Within r²SCAN+rVV10, F₈MnNi (space group P2/c) is found to have a net moment of 0.00 μB per formula unit.
Pt4FeZn3 (space group I4/mmm) was studied in rMS-RPBEl (remark: another spin order may be lower), where its net moment equals 3.95 μB/formula unit.
NiPr₂ (space group C2/m) was studied in DFT (r2SCAN) (remark: 4f moments left out), where its net moment equals 0.44 μB/formula unit.
Within r²SCAN+rVV10, Zr2(PO2F2)2(PO3F)(PO4)F (space group P21/m) is found to have a total magnetic moment of 0.00 μB/formula unit.
Within DFT (r2SCAN), NbNi₂ScSi₂ (space group Pmn2₁) is found to have a net moment of 0.00 μB/formula unit.
Within DFT (r2SCAN), Fe₆In₂Pb₃Sn (space group Imm2) (remark: not the ground state) is found to have a total spin moment of 14.94 μB per formula unit.
Within DFT (r2SCAN), Te₂TlY (space group R-3m) is found to have a total magnetic moment of 0.00 μB per formula unit.
Within HSEsol, AlCNa (space group P4/nmm) is found to have a magnetic moment of 0.00 μB/formula unit.